{"compound": "Bi2ZnPdO6", "space_group": "R3, rhombohedral", "system": "holes in the valence band", "method": "r2SCAN+SOC", "remark": "The undoped crystal's own electrons and holes change the coefficient by 10 μV/K or more up to 10¹⁸ per cm³ at 600 K and up to 10¹⁹ at 900 K, and the second set's often at heavier doping and lower temperature too. Those values, of which some even have their sign reversed, hang on the gap, and on giving electrons and holes the same relaxation time. r2SCAN usually makes a gap too narrow. HSE06 gives these bands a gap of 1.74 eV", "Seebeck coefficient at 900 K (doping 1e+18 per cm³) [μV/K]": -322, "Seebeck coefficient at 900 K (doping 1e+19 per cm³) [μV/K]": 364, "Seebeck coefficient at 900 K (doping 1e+20 per cm³) [μV/K]": 444, "Seebeck coefficient at 900 K (doping 1e+21 per cm³) [μV/K]": 251}
{"compound": "ErSCl", "space_group": "Pmmn, orthorhombic", "system": "holes in the valence band", "method": "r2SCAN+SOC", "Seebeck coefficient at 900 K (doping 1e+18 per cm³) [μV/K]": 688, "Seebeck coefficient at 900 K (doping 1e+19 per cm³) [μV/K]": 490, "Seebeck coefficient at 900 K (doping 1e+20 per cm³) [μV/K]": 296, "Seebeck coefficient at 900 K (doping 1e+21 per cm³) [μV/K]": 130}
{"compound": "Ca2AuN", "space_group": "Cmcm", "system": "holes", "method": "r2SCAN+SOC", "remark": "The undoped crystal's own electrons and holes change the coefficient by 10 μV/K or more up to 10²⁰ per cm³ at 300 K, up to 10²⁰ at 600 K and up to 10²¹ at 900 K, and the second set's often at heavier doping and lower temperature too. Those values, of which some even have their sign reversed, hang on the overlap, and on giving electrons and holes the same relaxation time. r2SCAN can close a real gap. HSE06 gives these bands no gap", "Seebeck coefficient at 900 K (doping 1e+18 per cm³) [μV/K]": -16, "Seebeck coefficient at 900 K (doping 1e+19 per cm³) [μV/K]": -14, "Seebeck coefficient at 900 K (doping 1e+21 per cm³) [μV/K]": 35}
{"compound": "ordered Hg0.25Cd0.75Te", "space_group": "I-42m, tetragonal", "system": "holes in the valence band", "method": "HSE06+SOC", "Seebeck coefficient at 900 K (doping 1e+18 per cm³) [μV/K]": 576, "Seebeck coefficient at 900 K (doping 1e+19 per cm³) [μV/K]": 408, "Seebeck coefficient at 900 K (doping 1e+20 per cm³) [μV/K]": 220, "Seebeck coefficient at 900 K (doping 1e+21 per cm³) [μV/K]": 84}
{"compound": "ordered Bi2Te2.5S0.5", "space_group": "Cm, monoclinic", "system": "holes in the valence band", "method": "HSE06+SOC", "Seebeck coefficient at 900 K (doping 1e+18 per cm³) [μV/K]": -10, "Seebeck coefficient at 900 K (doping 1e+19 per cm³) [μV/K]": 10, "Seebeck coefficient at 900 K (doping 1e+20 per cm³) [μV/K]": 143, "Seebeck coefficient at 900 K (doping 1e+21 per cm³) [μV/K]": 88}
{"compound": "BaBi2O5", "space_group": "Cmcm", "system": "electrons", "method": "r2SCAN+SOC", "remark": "The undoped crystal's own electrons and holes change the coefficient by 10 μV/K or more up to 10²⁰ per cm³ at 300 K, up to 10²⁰ at 600 K and up to 10²¹ at 900 K, and the second set's often at heavier doping and lower temperature too. Those values hang on the overlap, and on giving electrons and holes the same relaxation time. r2SCAN can close a real gap. HSE06 gives these bands no gap", "Seebeck coefficient at 900 K (doping 1e+18 per cm³) [μV/K]": -7, "Seebeck coefficient at 900 K (doping 1e+19 per cm³) [μV/K]": -9, "Seebeck coefficient at 900 K (doping 1e+20 per cm³) [μV/K]": -26, "Seebeck coefficient at 900 K (doping 1e+21 per cm³) [μV/K]": -62}
{"compound": "Ga2Te2S", "space_group": "Imm2", "system": "holes", "method": "r2SCAN+SOC", "Seebeck coefficient at 900 K (doping 1e+18 per cm³) [μV/K]": 693, "Seebeck coefficient at 900 K (doping 1e+19 per cm³) [μV/K]": 496, "Seebeck coefficient at 900 K (doping 1e+20 per cm³) [μV/K]": 307, "Seebeck coefficient at 900 K (doping 1e+21 per cm³) [μV/K]": 151}
{"compound": "ordered ZnSe0.5S0.5", "space_group": "P3m1, trigonal", "system": "holes in the valence band", "method": "r2SCAN+SOC", "Seebeck coefficient at 900 K (doping 1e+18 per cm³) [μV/K]": 656, "Seebeck coefficient at 900 K (doping 1e+19 per cm³) [μV/K]": 459, "Seebeck coefficient at 900 K (doping 1e+20 per cm³) [μV/K]": 272, "Seebeck coefficient at 900 K (doping 1e+21 per cm³) [μV/K]": 123}
{"compound": "YbGa5", "space_group": "I4/mmm, tetragonal", "system": "holes in the valence band", "method": "r2SCAN+SOC", "remark": "The undoped crystal's own electrons and holes change the coefficient by 10 μV/K or more up to 10²¹ per cm³ at 300 K, up to 10²¹ at 600 K and up to 10²¹ at 900 K, and the second set's often at heavier doping and lower temperature too. Those values, of which some even have their sign reversed, hang on the overlap, and on giving electrons and holes the same relaxation time. r2SCAN can close a real gap", "Seebeck coefficient at 900 K (doping 1e+18 per cm³) [μV/K]": -30, "Seebeck coefficient at 900 K (doping 1e+19 per cm³) [μV/K]": -30, "Seebeck coefficient at 900 K (doping 1e+20 per cm³) [μV/K]": -31, "Seebeck coefficient at 900 K (doping 1e+21 per cm³) [μV/K]": -37}
{"compound": "La3PtGa5O14", "space_group": "P321, trigonal", "system": "n-type conduction", "method": "HSE06+SOC", "remark": "The electrons are so heavy that they may hop rather than move in bands, which the calculation assumes", "Seebeck coefficient at 900 K (doping 1e+18 per cm³) [μV/K]": -800, "Seebeck coefficient at 900 K (doping 1e+19 per cm³) [μV/K]": -601, "Seebeck coefficient at 900 K (doping 1e+20 per cm³) [μV/K]": -403, "Seebeck coefficient at 900 K (doping 1e+21 per cm³) [μV/K]": -203}
{"compound": "CaSc2O4", "space_group": "Cmcm", "system": "holes", "method": "HSE06+SOC", "Seebeck coefficient at 900 K (doping 1e+18 per cm³) [μV/K]": 777, "Seebeck coefficient at 900 K (doping 1e+19 per cm³) [μV/K]": 578, "Seebeck coefficient at 900 K (doping 1e+20 per cm³) [μV/K]": 381, "Seebeck coefficient at 900 K (doping 1e+21 per cm³) [μV/K]": 194}
{"compound": "ErAgSi", "space_group": "P-62m, hexagonal", "system": "holes in the valence band", "method": "r2SCAN+SOC", "remark": "The undoped crystal's own electrons and holes change the coefficient by 10 μV/K or more up to 10²¹ per cm³ at 300 K, up to 10²¹ at 600 K and up to 10²¹ at 900 K, and the second set's often at heavier doping and lower temperature too. Those values, of which some even have their sign reversed, hang on the overlap, and on giving electrons and holes the same relaxation time. r2SCAN can close a real gap. In the DFT code and without spin-orbit coupling, HSE06 gives these bands no gap", "Seebeck coefficient at 900 K (doping 1e+18 per cm³) [μV/K]": -7, "Seebeck coefficient at 900 K (doping 1e+19 per cm³) [μV/K]": -6, "Seebeck coefficient at 900 K (doping 1e+20 per cm³) [μV/K]": -1, "Seebeck coefficient at 900 K (doping 1e+21 per cm³) [μV/K]": 50}
{"compound": "InGeS3", "space_group": "P-31m, trigonal", "system": "n-type conduction", "method": "HSE06+SOC", "Seebeck coefficient at 900 K (doping 1e+18 per cm³) [μV/K]": -439, "Seebeck coefficient at 900 K (doping 1e+19 per cm³) [μV/K]": -246, "Seebeck coefficient at 900 K (doping 1e+20 per cm³) [μV/K]": -95}
{"compound": "hexagonal BiPO4", "space_group": "P3121", "system": "holes", "method": "HSE06+SOC", "Seebeck coefficient at 900 K (doping 1e+18 per cm³) [μV/K]": 826, "Seebeck coefficient at 900 K (doping 1e+19 per cm³) [μV/K]": 628, "Seebeck coefficient at 900 K (doping 1e+20 per cm³) [μV/K]": 429, "Seebeck coefficient at 900 K (doping 1e+21 per cm³) [μV/K]": 234}
{"compound": "Rb2SiS3", "space_group": "C2/m, monoclinic", "system": "n-type conduction", "method": "HSE06+SOC", "Seebeck coefficient at 900 K (doping 1e+18 per cm³) [μV/K]": -645, "Seebeck coefficient at 900 K (doping 1e+19 per cm³) [μV/K]": -447, "Seebeck coefficient at 900 K (doping 1e+20 per cm³) [μV/K]": -252, "Seebeck coefficient at 900 K (doping 1e+21 per cm³) [μV/K]": -81}
{"compound": "HPC-Bi2O3", "system": "holes in the valence band", "method": "r2SCAN+SOC", "Seebeck coefficient at 900 K (doping 1e+18 per cm³) [μV/K]": 751, "Seebeck coefficient at 900 K (doping 1e+19 per cm³) [μV/K]": 553, "Seebeck coefficient at 900 K (doping 1e+20 per cm³) [μV/K]": 354, "Seebeck coefficient at 900 K (doping 1e+21 per cm³) [μV/K]": 155}
{"compound": "SeS2", "space_group": "C2, monoclinic", "system": "holes in the valence band", "method": "r2SCAN+SOC", "Seebeck coefficient at 900 K (doping 1e+18 per cm³) [μV/K]": 701, "Seebeck coefficient at 900 K (doping 1e+19 per cm³) [μV/K]": 503, "Seebeck coefficient at 900 K (doping 1e+20 per cm³) [μV/K]": 308, "Seebeck coefficient at 900 K (doping 1e+21 per cm³) [μV/K]": 135}
{"compound": "La4YN5", "space_group": "I4, tetragonal", "system": "n-type conduction", "method": "r2SCAN+SOC", "remark": "The undoped crystal's own electrons and holes change the coefficient by 10 μV/K or more up to 10¹⁸ per cm³ at 600 K and up to 10¹⁹ at 900 K, and the second set's often at heavier doping and lower temperature too. Those values hang on the gap, and on giving electrons and holes the same relaxation time. r2SCAN usually makes a gap too narrow. HSE06 gives these bands a gap of 0.92 eV", "Seebeck coefficient at 900 K (doping 1e+18 per cm³) [μV/K]": -155, "Seebeck coefficient at 900 K (doping 1e+19 per cm³) [μV/K]": -230, "Seebeck coefficient at 900 K (doping 1e+20 per cm³) [μV/K]": -146}
{"compound": "Li2CdSiS4", "space_group": "Pmn2_1, orthorhombic", "system": "holes in the valence band", "method": "r2SCAN+SOC", "Seebeck coefficient at 900 K (doping 1e+18 per cm³) [μV/K]": 748, "Seebeck coefficient at 900 K (doping 1e+19 per cm³) [μV/K]": 550, "Seebeck coefficient at 900 K (doping 1e+20 per cm³) [μV/K]": 352, "Seebeck coefficient at 900 K (doping 1e+21 per cm³) [μV/K]": 162}
{"compound": "SrTiGeO5", "space_group": "P2_1/c, monoclinic", "system": "n-type conduction", "method": "r2SCAN+SOC", "Seebeck coefficient at 900 K (doping 1e+18 per cm³) [μV/K]": -770, "Seebeck coefficient at 900 K (doping 1e+19 per cm³) [μV/K]": -571, "Seebeck coefficient at 900 K (doping 1e+20 per cm³) [μV/K]": -376, "Seebeck coefficient at 900 K (doping 1e+21 per cm³) [μV/K]": -196}
{"compound": "K2Mg(NH2)4", "space_group": "P21/c", "system": "holes", "method": "r2SCAN+SOC", "remark": "The holes are so heavy that they may hop rather than move in bands, which the calculation assumes", "Seebeck coefficient at 900 K (doping 1e+18 per cm³) [μV/K]": 816, "Seebeck coefficient at 900 K (doping 1e+19 per cm³) [μV/K]": 617, "Seebeck coefficient at 900 K (doping 1e+20 per cm³) [μV/K]": 418, "Seebeck coefficient at 900 K (doping 1e+21 per cm³) [μV/K]": 215}
{"compound": "Ga3BN4", "space_group": "Cm, monoclinic", "system": "n-type conduction", "method": "r2SCAN+SOC", "Seebeck coefficient at 900 K (doping 1e+18 per cm³) [μV/K]": -474, "Seebeck coefficient at 900 K (doping 1e+19 per cm³) [μV/K]": -280, "Seebeck coefficient at 900 K (doping 1e+20 per cm³) [μV/K]": -114}
{"compound": "Zn2(HPO3)2·5H2O", "space_group": "P-1, triclinic", "system": "n-type conduction", "method": "r2SCAN+SOC", "Seebeck coefficient at 900 K (doping 1e+18 per cm³) [μV/K]": -648, "Seebeck coefficient at 900 K (doping 1e+19 per cm³) [μV/K]": -450, "Seebeck coefficient at 900 K (doping 1e+20 per cm³) [μV/K]": -256, "Seebeck coefficient at 900 K (doping 1e+21 per cm³) [μV/K]": -72}
{"compound": "Ti(IO3)4", "space_group": "P-1, triclinic", "system": "holes in the valence band", "method": "r2SCAN+SOC", "Seebeck coefficient at 900 K (doping 1e+18 per cm³) [μV/K]": 792, "Seebeck coefficient at 900 K (doping 1e+19 per cm³) [μV/K]": 594, "Seebeck coefficient at 900 K (doping 1e+20 per cm³) [μV/K]": 396, "Seebeck coefficient at 900 K (doping 1e+21 per cm³) [μV/K]": 201}